Calculated properties

PBE predicts that CoCs3Ge4 (Pmmn) has a cell volume V (Z = 2) of 581.6 Å³.
r2SCAN predicts that AgSc2Sn (Fm-3m) has a cell volume V (Z = 4) of 338.2 Å³.
r2SCAN predicts that B4NbW3 (P4/mmm) has a cell volume V (8 atoms) of 90.24 Å³.
PET-OMat-S (machine-learned potential) predicts that CrFePt6 (P4/mmm) has a cell volume V of 119.2 Å³, a number of formula units Z of 1 and a volume per atom of 14.90 Å³.